Calculated properties

Q: What does r2SCAN + spin-orbit coupling give for holes in CaGa2As2O7 [R32]?
A: The thermoelectric power (TEP) at 600 K with doping of 1e+18 per cubic centimetre is 817 μV K⁻¹, the thermoelectric power (TEP) at 600 K with doping of 1e+19 per cubic centimetre is 618 μV K⁻¹, the thermoelectric power (TEP) at 600 K with doping of 1e+20 per cubic centimetre is 420 μV K⁻¹ and the thermoelectric power (TEP) at 600 K with doping of 1e+21 per cubic centimetre is 221 μV K⁻¹.

Task: estimate the HSE06 + spin-orbit coupling result for mobile holes (h⁺) in Bi₂Ge₃Te₆ [R3m].
Answer: thermoelectric power (TEP) at 600 K with doping of 1e+18 per cubic centimetre -19 μV K⁻¹, thermoelectric power (TEP) at 600 K with doping of 1e+20 per cubic centimetre 26 μV K⁻¹ and thermoelectric power (TEP) at 600 K with doping of 1e+21 per cubic centimetre 19 μV K⁻¹

Q: What does r2SCAN + spin-orbit coupling give for mobile holes (h⁺) in BeCd₄S₅ [I-4]?
A: The thermoelectric power (TEP) at 600 K with doping of 1e+18 per cubic centimetre is 708 μV K⁻¹, the thermoelectric power (TEP) at 600 K with doping of 1e+19 per cubic centimetre is 510 μV K⁻¹, the thermoelectric power (TEP) at 600 K with doping of 1e+20 per cubic centimetre is 315 μV K⁻¹ and the thermoelectric power (TEP) at 600 K with doping of 1e+21 per cubic centimetre is 135 μV K⁻¹.

Q: What does HSE06 + spin-orbit coupling give for conduction-band electrons in HNa₂O₄P [P2₁/c]?
A: The thermoelectric power (TEP) at 600 K with doping of 1e+18 per cubic centimetre is -495 μV K⁻¹, the thermoelectric power (TEP) at 600 K with doping of 1e+19 per cubic centimetre is -299 μV K⁻¹ and the thermoelectric power (TEP) at 600 K with doping of 1e+20 per cubic centimetre is -125 μV K⁻¹.

Task: estimate the HSE06 + spin-orbit coupling result for mobile holes (h⁺) in AsIn₂O₅ [P-1].
Answer: thermoelectric power (TEP) at 600 K with doping of 1e+18 per cubic centimetre 756 μV K⁻¹, thermoelectric power (TEP) at 600 K with doping of 1e+19 per cubic centimetre 558 μV K⁻¹, thermoelectric power (TEP) at 600 K with doping of 1e+20 per cubic centimetre 360 μV K⁻¹ and thermoelectric power (TEP) at 600 K with doping of 1e+21 per cubic centimetre 168 μV K⁻¹

Q: What does r2SCAN + spin-orbit coupling give for conduction-band electrons in Ba₂N₃Nb [C2/c]?
A: The thermoelectric power (TEP) at 600 K with doping of 1e+18 per cubic centimetre is -606 μV K⁻¹, the thermoelectric power (TEP) at 600 K with doping of 1e+19 per cubic centimetre is -408 μV K⁻¹, the thermoelectric power (TEP) at 600 K with doping of 1e+20 per cubic centimetre is -216 μV K⁻¹ and the thermoelectric power (TEP) at 600 K with doping of 1e+21 per cubic centimetre is -85 μV K⁻¹.

Q: What does HSE06 + spin-orbit coupling give for electrons in Ga2Te3 [Cc]?
A: The thermoelectric power (TEP) at 600 K with doping of 1e+18 per cubic centimetre is -582 μV K⁻¹, the thermoelectric power (TEP) at 600 K with doping of 1e+19 per cubic centimetre is -386 μV K⁻¹, the thermoelectric power (TEP) at 600 K with doping of 1e+20 per cubic centimetre is -209 μV K⁻¹ and the thermoelectric power (TEP) at 600 K with doping of 1e+21 per cubic centimetre is -89 μV K⁻¹.

Q: What does HSE06 + spin-orbit coupling give for conduction-band electrons in AsCdNa [Pnma]?
A: The thermoelectric power (TEP) at 600 K with doping of 1e+18 per cubic centimetre is -137 μV K⁻¹ and the thermoelectric power (TEP) at 600 K with doping of 1e+19 per cubic centimetre is -71 μV K⁻¹.